* glassy 74.2SiO$_{2}$-20.8Na$_{2}$O-5B$_{2}$O$_{3}$ (mol%): r2SCAN+rVV10 (remark: a learned potential made the glass) average distance between bonded atoms 1.907 Å, ΔE$_{f}$ -2.764 eV atom⁻¹
* Sc$_{3}$N$_{2}$ (P$\bar{3}$m1): DFT-r2SCAN number of interstitial electrons per formula unit 0.68
* YPdAl (Pbcm): DFT-r2SCAN imaginary dielectric function ε$_{2}$ (interband only) at 0.5 eV 82, imaginary dielectric function ε$_{2}$ (interband only) at 0.75 eV 56, imaginary dielectric function ε$_{2}$ (interband only) at 1 eV 41, imaginary dielectric function ε$_{2}$ (interband only) at 1.25 eV 28, imaginary dielectric function ε$_{2}$ (interband only) at 1.5 eV 22, imaginary dielectric function ε$_{2}$ (interband only) at 2 eV 13
* Ti$_{2}$GeC MAX phase (P6$_{3}$/mmc): vdW-DF2 formation energy -0.7 eV atom⁻¹
* NaRhSe2 (R-3m), on the lattice of NaRhS2: DFT (LDA) calculated electronic band gap 0.5 eV
* V4Zn5 (I4/mmm): DFT-r2SCAN net spin moment 0.0 μB/atom
* Zr$_{6}$RuZn (I4/mmm): DFT-r2SCAN V$_{zz}$ at the Ru nucleus -1.63 ×10²¹ V/m², (V$_{xx}$ − V$_{yy}$)/V$_{zz}$ at the Ru site 0.00, Ru NQCC (absolute value) 18.2 MHz, highest nuclear quadrupole resonance frequency of ruthenium 5.45 MHz, V$_{zz}$ at the Zn nucleus -2.91 ×10²¹ V/m², (V$_{xx}$ − V$_{yy}$)/V$_{zz}$ at the Zn site 0.00
* Ni$_{5}$PdAl$_{2}$ (I4/mmm): SCAN+rVV10 net spin moment 0.2 μB/atom
* Sr2HfPd3Sb4 (P-4m2): DFT-r2SCAN lightness (L*) 68, CIELAB a* 3, b* value -1, metric chroma C*$_{ab}$ 3
* P6$_{3}$/mmc MoS$_{2}$(0001) on Fm$\bar{3}$m LiF(100): r2SCAN+rVV10 ideal work of separation 0.304 J/m^2, smallest cross-interface atomic separation 2.97 Å, interface dipole (ID) 0.0724 eV
* Cs$_{2}$TiGe$_{3}$O$_{9}$ (P6$_{3}$/m): r2SCAN + spin-orbit coupling energy separation of the spin-split valence bands 0.00 meV, k-linear spin-splitting coefficient of the valence band 0.00 eV Å, spin splitting Δ$_{CB}$ 0.00 meV, linear spin-splitting coefficient of the conduction band 0.00 eV Å
* RbNiThS$_{3}$ (Cmcm): r2SCAN + spin-orbit coupling orbital contribution to the Ni magnetic moment with spins oriented along the a axis 0.028 Bohr magnetons, m$_{orb}$(Ni) for M ∥ c 0.073 Bohr magnetons
* BiOF (Pnma): r2SCAN+rVV10 number of electrons in occupied 2p states per F atom 5.7, band center ε_2p − E$_{VBM}$ of occupied F states -3.60 eV
* C20H24F6N6O2Si (P-1): r2SCAN+rVV10 density-of-states mass of conduction electrons 5.2 m_e, CB effective density of states at 300 K 2.9e+20 per cm³, energy difference between the first and second conduction bands 0.16 eV, hole mass 5.1 m_e, hole DOS effective mass 7.6 m_e, valence band effective density of states N$_{v}$ at 300 K 5.2e+20 per cm³
* Ca3CrN4 (Pmn21): r2SCAN shifted to the HSE06 gap threshold energy for direct absorption of 1 per micrometer 2.95 eV, calculated offset of the absorption onset above the band gap 0.13 eV, threshold energy for direct absorption of 10 per micrometer 3.19 eV, coefficient of direct absorption for 589 nm light 0.00 per μm, ideal solar cell efficiency for a 0.5 μm thick absorber with direct absorption only 4.8 %
* L12 Ni$_{3}$Ge(221) slab: DFT-r2SCAN surface energy per unit area 2.0 J/m^2
* MgS$_{2}$O$_{7}$ (P$\bar{1}$), C$_{\mathrm{O}}$ center, lattice site 2i, frac. coords [0.22, 0.52, 0.86]: DFT-HSE06 ε(2+/1+) − E$_{v}$ 1.89 eV, E$_{c}$ − ε(2+/1+) 5.98 eV, ε(1+/0) − E$_{v}$ 2.99 eV, E$_{c}$ − ε(1+/0) 4.88 eV, ε(0/1-) − E$_{v}$ 4.23 eV, E$_{c}$ − ε(0/1-) 3.64 eV
* Li3TaO4 (P2/c): DFT-r2SCAN rate of change of the band gap with pressure 2.2 meV/GPa, calculated band-gap deformation potential dE_g/d ln V -0.22 eV, calculated logarithmic volume derivative of the minimum direct bandgap 0.18 eV, bulk modulus 100 GPa
* EuBiO$_{2}$(NO$_{3}$) (Cm): DFT-r2SCAN average Bader volume of Eu 17.1 Å3, average Bader volume of Bi 21.7 Å3, average Bader volume of N 6.1 Å3, average Bader volume of O 13.5 Å3
* LiAcFeH6 (P3m1): DFT-PBEsol electron band mass 0.86 m_e
* La$_{2}$CoSnO$_{6}$ (C2/m): r2SCAN+U K/G 2.68, longitudinal sound velocity v$_{L}$ 5.68 km/s, shear-wave speed c$_{s}$ 2.84 km/s, v$_{m}$ 3.18 km/s, θ$_{D}$ 402 K, minimum phonon thermal conductivity 1.1 W/m-K
* Mn$_{2}$Sb (F$\bar{4}$3m): DFT-r2SCAN crystallographic density D$_{x}$ 6.59 g cm⁻³, E$_{hull}$ (compound itself excluded from the hull) 31 meV per atom, atomisation energy per atom 3.13 eV atom⁻¹, total DOS at the Fermi energy 0.64 per eV per atom; vs observed: Mn2Sb (P4/nmm): density = 7 g/cm³
* Ni2ZnSn (Fm-3m): DFT-r2SCAN mean Bader charge on nickel atoms -0.31 e, mean Bader charge on zinc atoms 0.30 e, mean Bader charge on tin atoms 0.33 e
* La$_{4}$N$_{2}$S$_{3}$ (Pnnm): DFT-r2SCAN bulk modulus 43.9 GPa